Simulation summary

According to DFT-r2SCAN, In2Ba3O5Se (space group P4/mmm, #123) has an ω_LO,max of 721 cm⁻¹.
According to r²SCAN+U, VScCsF6 (space group Imma, #74) has a μ_0M of 0.23 T.
At the PBEsol+DMFT level, PbSnNb10 (space group C2/m, #12) (under uniaxial strain of -0.75% in the [100] direction) shows a largest paramagnetic-state d-shell local moment at long times of 0.163 μB, a max. instantaneous d moment of 1.752 μB and a quasiparticle mass enhancement of 1.116.
At the DFT-r2SCAN level, Ba2TiGe2O8 (space group P4bm) (remark: has imaginary modes) shows a frequency of the most unstable phonon mode of -52 cm⁻¹, a largest phonon frequency in the Brillouin zone of 941 cm⁻¹ and a highest LO phonon frequency at Γ of 935 cm⁻¹.
According to an optimally tuned hybrid (PBE-based), bismuth magnesium titanate (space group P21/c, #14) has a tuned fraction of short-range exact exchange of 18.7 % and a spatial spread of the Wannier orbital on which the hybrid functional is tuned of 1.92 Å².
According to DFT-HSE06, La(Zr)–Ca(Zr) in baddeleyite (zirconia) (remark: shallow levels aren't counted) has a lowest stable charge state q_min of -3 e.
According to DFT-r2SCAN, SnCoLaN (space group P4/nmm, #129) has an electronic DOS in a window of about ±0.4 eV centered on the Fermi energy of 0.446 states/eV per atom, a degree of spin polarisation around E_F of -27.75 % and a largest on-site spin moment of 1.373 μB.
At the r²SCAN + SOC level, Cu2BaRb2H6 (space group C2/m, #12) shows a spin splitting of the valence band of 0.00 meV, a coefficient α of the SOC-induced valence-band spin splitting of 0.00 eV Å, a conduction band spin-splitting energy of 0.00 meV and a CB spin-splitting coefficient α of 0.00 eV Å.
At the r²SCAN+rVV10 level, InZnBr3 (space group P1, #1) shows an enthalpy of formation of -0.88 eV per atom.
At the SevenNet-l3i5 (machine-learned potential) level, the v(Se)^{0} defect (site 1 of 3) in Sn3TiS5Se3 (space group P1, #1) (vs. pure elements, 24 atoms/cell) (remark: doubtful: it includes the strain energy of another functional's geometry) shows a formation energy of 0.85 eV.
According to DFT-HSE06, Cu3AgIr (space group Cm, #8) has a bulk modulus K of 156 GPa.
At the DFT-r2SCAN level, BiPd2O4 (space group I41/a) shows a small-sphere absorption in water over the 400–700 nm range of 9.9 μm²/μm³ and a small-sphere absorption in water over the 700–1350 nm range of 8.4 μm²/μm³.
According to r²SCAN+rVV10, Sn5SbTe4 (space group I4/mmm) (remark: metallic, and in good metals electrons carry most of the heat) has an electronic contribution to the thermal conductivity (WF law, PBEsol, 300 K) of 12 W/m-K, a Pugh's ratio B/G of 1.84, a longitudinal wave velocity of 3.54 km s⁻¹, a transverse sound velocity of 1.99 km s⁻¹, a Debye sound velocity v_D of 2.21 km s⁻¹, a T_Debye of 210 K and a minimum lattice thermal conductivity κ_min of 0.42 W/m-K.
At the DFT (LDA) level, Sc substituting for Ta in TaCo2Cu (space group Fm-3m) (1 in 8) (remark: doubtful: the average over energy may be far from the value at the Fermi level itself, and can even change the other way) shows an electronic DOS in a window of about ±0.4 eV centered on the Fermi energy of 0.747 states/eV per atom.
According to r²SCAN+D3(BJ)-ATM, Ga4BP5 (space group R3m) has an average volume per atom of 18.4 Å3/atom.
At the DFT-r2SCAN level, ScBaSe2F (space group P4/mmm, #123) shows an average volume per atom of 23.9 Å3/atom.
According to DFT-r2SCAN, RhSc2Y (space group Pnma, #62) has an elastic modulus c44 of 5.5 GPa, an elastic modulus c55 of 33.6 GPa and an elastic modulus c66 of 34.0 GPa.
According to Boltzmann equation in r²SCAN, Cd2SrP2 (space group P-3m1, #164) has a relative coherence contribution to the lattice thermal conductivity at 300 K (BTE, r2SCAN) of 1.64 %, a ratio of κ_L in the most conductive direction to that in the least conductive at 300 K (Boltzmann transport, r²SCAN) of 1.29, a 300 K lattice thermal conductivity (LTC) in the lowest-κ direction from r2SCAN Boltzmann transport calculations of 3.46 W/m-K, a r2SCAN BTE mode-averaged phonon linewidth normalized by frequency at 300 K of 1.76 %, an average lattice thermal conductivity at 300 K from the Boltzmann transport equation with r2SCAN of 4.13 W/m-K and an average lattice thermal conductivity at 300 K for a grain size of 20 nm (r2SCAN) of 1.57 W/m-K.
According to DFT-r2SCAN, Hf2ZrPt4Sb4 (space group I-42m) (remark: signs depend on the cell's orientation) has a SHG coefficient d14 of -166 pm/V.
At the DFT-r2SCAN level, Ni4LaCaSi2 (space group P-6m2, #187) shows a D(E_F) of 0.54 per eV per atom.
At the DFT-r2SCAN level, hexagonal GaPtMn shows a pressure coefficient dω/dp of the highest optical phonon of 4.2 cm-1/GPa, a Grüneisen constant of the highest-frequency vibration of 2.42, a lowest mode Grüneisen constant from 50 cm-1 upwards of -0.8 and a bulk modulus of elasticity of 146 GPa.
According to r²SCAN+D3(BJ)-ATM, NbSeS (space group Pm, #6) has an electronic DOS in a window of about ±0.4 eV centered on the Fermi energy of 0.651 states/eV per atom.
According to DFT-r2SCAN, the (101) surface of Fe3Co (space group Immm) (ending in Fe over Fe and Co) has a workfunction of 3.84 eV.
According to DFT-HSE06, NpHgTl2Br8 (space group P2/m, #10) has a computed minimum direct band gap of 2.41 eV.
At the r²SCAN+D3(BJ) level, seleninyl fluoride (space group Pca21, #29) (pressurized to 8 GPa) shows a lowest zone-centre optic mode frequency (negative when imaginary) of 41.30 cm⁻¹.
At the r²SCAN+U level, TiCuO2 (space group Cmcm, #63) shows an average volume per atom of 11.8 Å3/atom.
According to DFT-HSE06, chalcopyrite BeSiAs2 (space group I-42d, #122) has a computed minimum direct band gap of 1.66 eV.
According to PBEsol+DMFT at 600 K, paramagnetic, Ba2NbMoO6 (space group I41/amd) (double counting: following, bands: pbesol, kelvin: 600) has a DMFT spectral gap in the paramagnetic state of 0.6 eV, a maximum persistent local moment μ_loc (one Cartesian component, paramagnetic DMFT) of 2.50 μB and a largest instantaneous local magnetic moment along one axis from DMFT of 2.74 μB.
At the DFT-r2SCAN level, BiYbO4 (space group P2/c, #13) shows a zz component of the Bi electric-field-gradient tensor in its principal axis system of -20.7 ×10²¹ V/m², an asymmetry parameter η of the Bi EFG tensor of 0.02, an abs(C_Q) for Bi of 211 MHz and a max. NQR freq. (Bi) of 35.1 MHz.
According to DFT-r2SCAN, In3Ir2ZrY2 (space group Amm2, #38) has an In 5s electron count per atom (filled states) of 1.1, a centroid of the occupied In 5s PDOS (E_F = 0) of -5.84 eV, an In 5p electron count per atom (filled states) of 2.2 and a centroid of the occupied In 5p PDOS (E_F = 0) of -2.63 eV.
According to r²SCAN with HSE06 band edges, the Ce(Zr) defect in scheelite-type zirconium silicate has an unpaired-electron count n_unp at a net charge of 0 of 0.00 and an unpaired-electron count n_unp at a net charge of -1 of 1.
At the DFT-PBEsol level, Pt2Co9Fe (space group P3m1, #156) shows an average volume per atom of 11.5 Å3/atom.